| Crystal | Symmetry | Case | Method | Result |
|---|---|---|---|---|
| Sc2BaF8 | C2/m, #12 | - | r²SCAN | elastic constant (C46) -6.6 GPa |
| PuMgCsF6 | Imma, #74 | - | r2SCAN shifted to the HSE06 gap | onset of direct absorption at 1 per μm 4.01 eV; calculated onset above band gap 0.02 eV; onset of direct absorption at 10 per μm 4.61 eV; direct absorption at 589 nm 0.00 per μm; efficiency of an ideal solar cell 0.5 μm thick by direct absorption 0.0 % |
| SrCdGa4O8 | Imm2 | (211) surface | r²SCAN | surface energy 1.19 J/m2 |
| FeCr2V3P6O24 | P1, #1 | - | HSE | sizes of the largest moments within atomic spheres (Fe) 4.01 μB; sizes of the largest moments within atomic spheres (Cr) 2.53 μB; sizes of the largest moments within atomic spheres (V) 1.49 μB |